First-principles data

PET-MAD-S 1.6 (machine-learned potential) predicts that NaGaIn2Br6 (R-3) has a unit cell volume (hexagonal axes) of 926.1 Å³ and a number of formula units Z of 3.
r2SCAN gives trigonal In<sub>3</sub>Ag<sub>2</sub>Au<sub>3</sub>Pd<sub>4</sub> (P-3m1) a volume of the conventional unit cell (Z = 1) of 207.6 Å³.
PBEsol predicts that tetragonal AlNaSe<sub>2</sub> (I-42d) has a unit cell volume of 412.5 Å³ and a number of atoms in the cell of 16.
r²SCAN+rVV10 gives trigonal Tl<sub>5</sub>S<sub>2</sub>Br (P3m1) a volume of the conventional unit cell of 249.5 Å³ and a number of formula units Z of 1.